Formula	Space group	Theory	Remark	Bulk over shear modulus	Longitudinal sound speed [km/s]	Transverse sound speed [km/s]	Mean sound speed [km/s]	Debye temperature [K]	Minimum lattice thermal conductivity [W/(m K)]
C20H32CdN4O6S2	P-1	r²SCAN+rVV10	-	2.22	3.83	2.03	2.27	329	1.0
Zr4MnPd	P4/mcc	r2SCAN	metallic, and in good metals electrons carry most of the heat	5.37	4.31	1.66	1.89	206	0.57
Ca3Co(CN)3	P63/m	r2SCAN	-	2.97	6.26	3.02	3.39	408	1.1
EuPdSb	Pnma	r2SCAN	metallic, and in good metals electrons carry most of the heat	2.07	3.75	2.03	2.27	235	0.53
Mn2GeSe4	I-4	r²SCAN+rVV10	-	2.17	3.63	1.94	2.16	221	0.49
Cu5ZnGa2	P4/mmm	r2SCAN	metallic, and in good metals electrons carry most of the heat	3.70	4.68	2.09	2.35	302	0.92
La2CuGa10	I4/mmm	r2SCAN	metallic, and in good metals electrons carry most of the heat	1.87	4.42	2.47	2.75	305	0.72
Sr3ScZn4	P4/mmm	r2SCAN	metallic, and in good metals electrons carry most of the heat	1.57	3.84	2.25	2.50	251	0.53